First-principles data

## tetragonal Fe$_2$NiPd [I4/mmm]
DFT (r2SCAN) results
bulk resistivity times mean free path along the axis where the product is largest: 8.82 ×10⁻¹⁶ Ω m²
transport spin polarisation: 43 %

## Ta4CTe8 [Pbam]
r2SCAN+rVV10 results
bulk resistivity times mean free path along the axis where the product is largest: 245 ×10⁻¹⁶ Ω m²

## hexagonal InNi$_6$Ti [P$\bar{6}$m2]
DFT (r2SCAN) results
bulk resistivity times mean free path along the axis where the product is largest: 29.8 ×10⁻¹⁶ Ω m²

## orthorhombic Au$_2$Y$_6$Zn [Immm]
DFT (r2SCAN) results
bulk resistivity times mean free path along the axis where the product is largest: 47.9 ×10⁻¹⁶ Ω m²

## orthorhombic S$_5$Sc$_4$Y [Immm]
DFT (r2SCAN) results
bulk resistivity times mean free path along the axis where the product is largest: 10.8 ×10⁻¹⁶ Ω m²

## hexagonal IrLa$_3$PtRhSn$_3$ [P$\bar{6}$]
DFT (r2SCAN) results
bulk resistivity times mean free path along the axis where the product is largest: 31.2 ×10⁻¹⁶ Ω m²

## PdAuAl [Cmcm]
DFT (r2SCAN) results
bulk resistivity times mean free path along the axis where the product is largest: 12.5 ×10⁻¹⁶ Ω m²

## orthorhombic AlCr$_5$Nb$_6$ [Immm]
DFT (r2SCAN) results
bulk resistivity times mean free path along the axis where the product is largest: 13.3 ×10⁻¹⁶ Ω m²
transport spin polarisation: -18 %

## RhAuGe2 [R-3m]
DFT (r2SCAN) results
bulk resistivity times mean free path along the axis where the product is largest: 21.2 ×10⁻¹⁶ Ω m²

## orthorhombic B$_4$MoU [Cmmm]
DFT (r2SCAN) results
bulk resistivity times mean free path along the axis where the product is largest: 33.3 ×10⁻¹⁶ Ω m²

## rhombohedral Ca$_2$Zn$_{17}$ [R$\bar{3}$m]
DFT (r2SCAN) results
bulk resistivity times mean free path along the axis where the product is largest: 15.3 ×10⁻¹⁶ Ω m²

## orthorhombic Mo$_3$Nb$_4$Re [Pmmm]
DFT (r2SCAN) results
bulk resistivity times mean free path along the axis where the product is largest: 9.51 ×10⁻¹⁶ Ω m²